DFT results

| formula | space group | system | functional | remark | result |
|---|---|---|---|---|---|
| TaWCu2Rh2 | Imm2 | - | PBEsol | - | lowest zone-center optical phonon frequency (negative if imaginary) -70.03 cm^-1 |
| monoclinic Cu2S3Si | Cc, no. 9 | - | PBEsol | - | atomic volume 17.2 Å³ per atom |
| Br8Ge3In2 | C2/m, no. 12 | - | r²SCAN+rVV10 | - | n(In 5s) per atom summed over filled states 1.9; occupied In 5s band centre relative to the VBM -2.79 eV; n(In 5p) per atom summed over filled states 0.8; n(Ge 4s) per atom summed over filled states 2.0; occupied Ge 4s band centre relative to the VBM -6.79 eV; n(Ge 4p) per atom summed over filled states 1.6 |
| LiMnRu2 | R-3m, no. 166 | - | r²SCAN | - | net magnetization 0.00 μB/atom |
| BeO(10-10) [P6_3mc] covered by BeAl2O4(100) [Pnma] | - | - | r²SCAN+rVV10 with HSE06 band edges | - | VBO (film − the substrate) 1.23 eV; CBO (film − the substrate) 0.0408 eV |
| Ga4P4SZn | R3m, no. 160 | under biaxial strain of +1.5% in the (11-20) plane | PBEsol | without LO-TO splitting | highest-frequency Γ mode without LO–TO splitting 368 cm^-1 |
| Ba2F4TeZn | Amm2, no. 38 | - | r²SCAN | - | E_f -3.16 eV/atom |
| Li13Sn5 | P-3m1, no. 164 | - | r²SCAN | - | E_f -0.44 eV/atom |